At the MACE-MPA-0 (machine-learned potential) level, Mg2CdZnO4 (P3m1, #156) shows a volume of the conventional unit cell of 106.8 Å³ and a number of formula units Z of 1.
According to r²SCAN+U, Ni7FeO8 (Fm-3m, #225) has a volume of the conventional unit cell of 593.9 Å³ and a number of atoms in the cell of 64.
According to r²SCAN+rVV10, Ga3AsS3 (P63mc, #186) has a volume of the conventional unit cell (14 atoms) of 304.5 Å³ and a volume per atom of 21.75 Å³.
According to optB88-vdW, PbSnCl4 (Pmn21, #31) has a volume of the conventional unit cell of 326.2 Å³ and a number of atoms in the cell of 12.
According to DFT-r2SCAN, InGa4As5 (I-4, #82) has a volume of the conventional unit cell of 478.0 Å³ and a number of formula units Z of 2.
At the DFT-r2SCAN level, Zr4Os8Si3B (Pm-3m) shows a volume of the conventional unit cell of 237.3 Å³ and a number of formula units Z of 1.
According to DFT-PBEsol, CsNaCdS2 (I-4m2, #119) has a volume of the conventional unit cell (10 atoms) of 270.2 Å³.
At the DFT (LDA) level, scheelite-type PbWO4 (I41/a) shows a volume of the conventional unit cell of 345.2 Å³, a number of formula units Z of 4 and a volume per atom of 14.38 Å³.